Task: estimate the WC result for tetragonal LaAgMg5 (space group P4/mmm).
Answer: conventional cell volume 175.4 Å³ and number of formula units Z 1